First-principles data

SbVSe4 in P63/mmc | PBE+D3(BJ) | unit cell volume (Z = 2) 264.2 Å³ | volume per atom 22.02 Å³
monoclinic CuAl5 in C2/m, no. 12 | EAM (force field) | unit cell volume (Z = 2) 190.6 Å³ | volume per atom 15.89 Å³
trigonal Ba2SrS3 in P-3m1, no. 164 | DFT-LDA | unit cell volume (Z = 1) 175.0 Å³
orthorhombic ZrGe2 in Fddd, no. 70 | HSE06 hybrid DFT | unit cell volume (Z = 8) 429.9 Å³
orthorhombic BaIrAs2 in Cmcm, no. 63 | r2SCAN+D3(BJ) | unit cell volume 360.6 Å³ | number of formula units Z 4
orthorhombic InGa3PBi3 in Pmm2, no. 25 | PET-OMAD-S (machine-learned potential) | unit cell volume 236.4 Å³ | number of formula units Z 1
Al2Mo3O12 in P21/c | B3LYP | unit cell volume (136 atoms) 2139 Å³
hexagonal Sc3Pd2Al3Ga in P-6, no. 174 | vdW-DF-C09 | unit cell volume 157.7 Å³ | number of formula units Z 1
CdZn7Te8 in P3m1 | r2SCAN meta-GGA | unit cell volume 470.1 Å³ | number of formula units Z 1
orthorhombic Mg2Al in Cmcm, no. 63 | SevenNet-l3i5 (machine-learned potential) | unit cell volume (12 atoms) 245.5 Å³
orthorhombic B4AlP3As2 in Imm2, no. 44 | PET-MAD-S 1.6 (machine-learned potential) | unit cell volume 279.7 Å³ | number of formula units Z 2 | volume per atom 13.98 Å³
cubic ordered Mg0.75Cd0.25Te in P-43m, no. 215 | r2SCAN+rVV10 | unit cell volume 269.4 Å³ | number of atoms in the cell 8
monoclinic Sr3N2 in C2/m, no. 12 | r2SCAN meta-GGA | unit cell volume (Z = 6) 641.6 Å³
trigonal Zr3TaC2 in P-3m1, no. 164 | r2SCAN meta-GGA | unit cell volume 196.1 Å³ | number of formula units Z 2 | volume per atom 16.34 Å³
trigonal Zn2PCl in P3m1, no. 156 | PBE+D3(BJ) | unit cell volume (4 atoms) 88.46 Å³
cubic AgBiS2 in Fd-3m, no. 227 | r2SCAN meta-GGA | unit cell volume (64 atoms) 1431 Å³ | volume per atom 22.36 Å³
monoclinic Cs2Sb3Te6 in C2/m, no. 12 | r2SCAN+rVV10 | unit cell volume (22 atoms) 826.1 Å³
rhombohedral BeZnS2 in R-3m, no. 166 | SevenNet-0 (machine-learned potential) | unit cell volume (hexagonal axes) 172.9 Å³ | number of formula units Z 3
monoclinic CsMgAuSe2 in P2/c, no. 13 | SevenNet-l3i5 (machine-learned potential) | unit cell volume 315.2 Å³ | number of atoms in the cell 10
Zr4GeO10 in R-3m | SevenNet-l3i5 (machine-learned potential) | unit cell volume (hexagonal axes, Z = 3) 494.9 Å³ | volume per atom 11.00 Å³
cubic Cd3HgS4 in Pm-3m, no. 221 | r2SCAN+D3(BJ) | unit cell volume 161.8 Å³ | number of formula units Z 1 | volume per atom 20.23 Å³
monoclinic ScGaO3 in C2/m, no. 12 | MACE-MPA-0 (machine-learned potential) | unit cell volume (20 atoms) 242.7 Å³
Sc4Ni3O6F6 in I-43m | PBE+U | unit cell volume (38 atoms) 531.6 Å³ | volume per atom 13.99 Å³
tetragonal MnFePd6 in P4/mmm, no. 123 | MACE-MPA-0 (machine-learned potential) | unit cell volume 120.9 Å³ | number of atoms in the cell 8